Computed values

Task: estimate the HSE06 result for a vacancy on the Al sublattice (VAl) in Al$_3$GaO$_6$ (P$\bar{1}$) (Wyckoff site 2i, x = 0.32, y = 0.08, z = 0.68) (remark: further charges may be stable).
Answer: zero phonon line (electron capture at charge -2) 3.58 eV, relaxation energy (electron capture at charge -2) 1.37 eV, mean phonon energy (electron capture at charge -2) 70 meV, lower bound on the Huang Rhys factor (electron capture at charge -2) 19.5, classical barrier to nonradiative capture (electron capture at charge -2) 0.89 eV and emission peak if radiative (electron capture at charge -2) 2.21 eV

Q: What does r2SCAN give for La6RuIn2 (P-62m)?
A: The volume is 31.9 Å³/atom.

Q: What does GW (G0W0 from r2SCAN) give for B$_{12}$H$_{12}$Tl$_2$ (Fm$\bar{3}$)?
A: The calculated least direct gap is 6.98 eV, the quasiparticle weight at valence top is 0.81, the quasiparticle weight at conduction bottom is 0.84, the calculated band gap with spin-orbit coupling is 5.83 eV and the calculated least direct gap with spin-orbit coupling is 6.21 eV.

When CaO (Fm-3m) is measured, the refractive index is 1.837 (cubic, 293 K).
Q: What does DD-RSH-CAM give for lime (CaO)?
A: The onset of strong absorption (10 per μm) is 7.412 eV, the reflectance at 589 nm is 7.341 %, the refractive index at 589 nm is 1.743, the extinction coefficient at 589 nm is 0.000, the refractive index at 193 nm is 1.976 and the extinction coefficient at 193 nm is 0.000.

Task: estimate the r2SCAN+U result for NiO$_{12}$Rh$_3$Sr$_4$ (Im$\bar{3}$m).
Answer: plasma frequency 2.52 eV, rms Fermi velocity 3.29 ×10⁵ m/s, resistivity times mean free path 32.3 ×10⁻¹⁶ Ω m² and spin polarisation of current 45 %

Q: What does HSE06 give for the complex formed by a vacancy on the Te sublattice and H at an interstitial site ($\mathrm{V_{Te}}$–$\mathrm{H_{i}}$) in cubic TeZn (remark: v_Te–H_i can rearrange into a lower defect)?
A: The metastable transition level above valence band (+1/0) is 1.98 eV and the metastable transition level below conduction band (+1/0) is 0.25 eV.

Q: What does SCAN give for AlGa$_2$InSb$_4$ (I$\bar{4}$)?
A: The energy of formation is -0.18 eV/atom.

Q: What does r2SCAN+rVV10 give for Br$_3$NbO (P$\bar{4}$2$_1$m)?
A: The rms displacement at 298 K (Nb, c) is 0.075 Å, the rms displacement at 298 K (Nb, perpendicular to c) is 0.127 Å, the rms displacement at 298 K (O, c) is 0.079 Å, the rms displacement at 298 K (O, perpendicular to c) is 0.146 Å, the rms displacement at 298 K (Br, c) is 0.143 Å and the rms displacement at 298 K (Br, perpendicular to c) is 0.142 Å.

Q: What does r2SCAN shifted to the HSE06 gap give for Be$_2$S$_3$Zn (Fdd2)?
A: The onset of direct absorption at 1 per μm is 5.20 eV, the calculated onset above band gap is 1.10 eV, the onset of direct absorption at 10 per μm is 5.55 eV, the direct absorption at 589 nm is 0.00 per μm and the efficiency of an ideal solar cell 0.5 μm thick by direct absorption is 0.0 %.

Q: What does r2SCAN+rVV10 give for Cl$_4$Fr$_2$O$_2$Pu (C2/m)?
A: The energy above hull is 0.0 meV/atom, the density is 5.40 g/cm³ and the formation energy with spin-orbit coupling is -2.383 eV/atom.

Q: What does r2SCAN give for Al$_3$Ca$_4$Mg (Pbcm)?
A: The volume is 27.3 Å³/atom.

Task: estimate the r2SCAN+rVV10 result for Zn3BeTe4 (P-43m).
Answer: distance to the next valence band 0.00 eV

Q: What does r2SCAN give for C$_5$Hf$_4$Nb (I4/m)?
A: The interband ε2 (3 eV) is 12 and the interband ε2 (5 eV) is 11.

Q: What does r2SCAN give for YNi4CuSn2 (R-3m)?
A: The energy of formation is -0.25 eV/atom.

Q: What does r2SCAN give for IrO$_6$Sr$_3$ (P1)?
A: The calculated non-polar reference's band gap is 0.67 eV.

Task: estimate the r2SCAN with HSE06 band edges result for a Cs-on-Na antisite defect (CsNa) in B$_{21}$CsNa$_8$O$_{36}$ (I$\bar{4}$) (Wyckoff site 8g, x = 0.17, y = 0.21, z = 0.26, growth conditions minimizing the defect's E$_{form}$).
Answer: formation energy with Fermi level at valence band top (charge 0) 1.06 eV

Q: What does r2SCAN+rVV10 give for La8P3Te4S (R-3m)?
A: The wavelength (dip in reflectance) is 710 nm and the reflectance (dip in reflectance) is 10 %.

Q: What does r2SCAN give for CuMnPt$_6$ (Fm$\bar{3}$m)?
A: The net moment is 0.00 μB/atom.

Task: estimate the r2SCAN result for MnNa$_4$S$_8$Sn$_3$ (R$\bar{3}$m).
Answer: states at Fermi level with spin-orbit coupling 0.28 per eV per atom

Task: estimate the HSE06 result for F$_4$H$_6$N$_2$Sn (P2$_1$/c).
Answer: calculated least direct gap 7.12 eV, calculated band gap with spin-orbit coupling 7.12 eV and calculated least direct gap with spin-orbit coupling 7.12 eV

Task: estimate the r2SCAN result for HfTa2C3 (Immm).
Answer: nearest neighbours (Ta–C) 2.25 Å and nearest neighbours (Hf–C) 2.26 Å

Task: estimate the PBEsol result for a NiPd$_2$Te$_2$(110) slab (Ibam) (10.9 Å thin film).
Answer: work function 4.60 eV

Task: estimate the OFR2 result for Y at a substitutional site (YCr) in α-Cr (1 of 32 replaced).
Answer: density of states within about 0.4 eV of the Fermi level 0.725 states/eV per atom

Task: estimate the r2SCAN+rVV10 result for AsS$_3$Sc (Pnma).
Answer: highest phonon frequency 389 cm-1, mean phonon frequency 217 cm-1, Debye temperature of the mean phonon frequency 416 K, widest phonon gap 0 cm-1, zero point energy 40.3 meV/atom and isochoric specific heat at 298 K 0.520 J/(g K)